- Sc4CS3 [R-3m]: DFT (r2SCAN) total spin moment 0.00 μB/formula unit